Computed values

Task: estimate the r2SCAN+rVV10 result for La6YS8 in Fm-3m.
Answer: magnetic moment per formula unit 0.00 μB

Q: What does RPBE give for orthorhombic O8ScTa2V in Imm2 (remark: another spin order may be lower)?
A: The magnetic moment per formula unit is 2.00 μB.

Q: What does PBE0 give for Heusler Rh2MnSn in Fm-3m?
A: The magnetic moment per formula unit is 5.14 μB.

Task: estimate the r2SCAN result for orthorhombic Pt2Sc2Sn in Immm.
Answer: magnetic moment per formula unit 0.00 μB

Q: What does r2SCAN give for orthorhombic NbO4Sb in Pna21?
A: The magnetic moment per formula unit is 0.00 μB.

Task: estimate the PBEsol result for tetragonal O3S3Ti2Y2 in P-4m2 (remark: doubtful; another spin order may be lower).
Answer: magnetic moment per formula unit 0.80 μB

Task: estimate the HSE06 result for tetragonal Mg4O5V in I4/m (remark: not the ground state).
Answer: magnetic moment per formula unit 3.0 μB

Q: What does r2SCAN give for Fe2PtCo in Cmmm (remark: another spin order may be lower)?
A: The magnetic moment per formula unit is 7.88 μB.

Q: What does r2SCAN give for monoclinic Bi9Cd7In2La2 in Cm?
A: The magnetic moment per formula unit is 0.00 μB.

Task: estimate the mTASK result for trigonal Au4CoCu3 in P3m1 (remark: another spin order may be lower).
Answer: magnetic moment per formula unit 1.98 μB

Task: estimate the r2SCAN result for orthorhombic N8Nb5 in Cmm2.
Answer: magnetic moment per formula unit 0.00 μB

Task: estimate the r2SCAN result for chalcopyrite zinc germanium nitride.
Answer: magnetic moment per formula unit 0.00 μB

Task: estimate the r2SCAN result for trigonal B6Sn in P3m1.
Answer: magnetic moment per formula unit 0.00 μB

Q: What does r2SCAN give for cubic Fe2RhSi in F-43m?
A: The magnetic moment per formula unit is 5.10 μB.

Task: estimate the r2SCAN result for hexagonal B3CrSe6 in P63/m.
Answer: magnetic moment per formula unit 3.0 μB

Task: estimate the r2SCAN+rVV10 result for CaGa2Se4 in I422.
Answer: magnetic moment per formula unit 0.00 μB

Q: What does r2SCAN+rVV10 give for orthorhombic BiNi5SeTa in Cmmm?
A: The magnetic moment per formula unit is 0.00 μB.

Task: estimate the r2SCAN+rVV10 result for tetragonal FO4PTe in P4/n.
Answer: magnetic moment per formula unit 0.00 μB

Q: What does PBEsol give for hexagonal Al5Co3Ir2 in P-6m2 (remark: another spin order may be lower)?
A: The magnetic moment per formula unit is 2.24 μB.

Task: estimate the r2SCAN result for SrCu2As4 in I4/mmm.
Answer: magnetic moment per formula unit 0.00 μB

Task: estimate the LAK result for orthorhombic LiPRb2 in Cmcm.
Answer: magnetic moment per formula unit 0.00 μB

Q: What does r2SCAN give for pyrite-type palladium(II) fluoride?
A: The magnetic moment per formula unit is 0.00 μB.

Task: estimate the r2SCAN+rVV10 result for tetragonal CdHg2I2Se2 in P-4m2.
Answer: magnetic moment per formula unit 0.00 μB

Task: estimate the r2SCAN+rVV10 result for tetragonal Al2GeN4Zn in I-4.
Answer: magnetic moment per formula unit 0.00 μB